{"formula": "tetragonal Al2Te3", "sg": "I4_1md, #109", "xc": "GGA-PBEsol", "unit cell volume [Å³]": 692.0, "number of atoms in the cell": 20}
{"formula": "trigonal ordered Ga0.25In0.75As0.75Sb0.25", "sg": "P3m1, #156", "xc": "GGA-PBEsol", "unit cell volume [Å³]": 226.8, "number of atoms in the cell": 8}
{"formula": "C18H26Cl2N2", "sg": "P-1", "xc": "r²SCAN+rVV10", "conventional cell volume [Å³]": 429.6, "number of formula units Z": 1}
{"formula": "tetragonal BeSiSb2", "sg": "I-42d, #122", "xc": "r²SCAN+SOC", "volume of the conventional unit cell [Å³]": 393.0, "number of atoms in the cell": 16, "volume per atom [Å³]": 24.57}
{"formula": "hexagonal LiHfNO", "sg": "P-6m2, #187", "xc": "GGA-PBEsol", "unit cell volume (Z = 1) [Å³]": 47.28}
{"formula": "monoclinic Na2Cu2TeO6", "sg": "C2/m, #12", "xc": "PET-OMat-S (machine-learned potential)", "conventional cell volume (22 atoms) [Å³]": 284.0}
{"formula": "monoclinic ordered Mg0.8Cd0.2S", "sg": "C2/m, #12", "xc": "HSEsol", "volume of the conventional unit cell (20 atoms) [Å³]": 355.0}
{"formula": "trigonal Zr3S5Te", "sg": "P3m1, #156", "xc": "optB88-vdW", "volume of the unit cell (Z = 1) [Å³]": 215.4}